{"compound": "rhombohedral ScAl3O6", "space_group": "R3c, No. 161", "method": "a learned potential, on a structure that the potential relaxed and DFT didn't", "volume after relaxation with a machine-learning interatomic potential instead of DFT [Å^3/atom]": 10.27, "ΔEf with both energy and relaxation from an ML potential instead of DFT [eV/atom]": -3.414, "ML-potential decomposition energy (negative if stable, structure relaxed by the potential and not by DFT) [meV atom⁻¹]": 199}